AM05 predicts that ordered Sc2S0.5Se2.5 (C2/m) (remark: doubtful: it includes the strain energy of another functional's geometry) has a formation energy from the elements of -1.73 eV/atom.
MS-PBEl predicts that Ti2PtS4Se2 (Cm) (remark: doubtful: it includes the strain energy of another functional's geometry) has a formation energy from the elements of -0.89 eV/atom.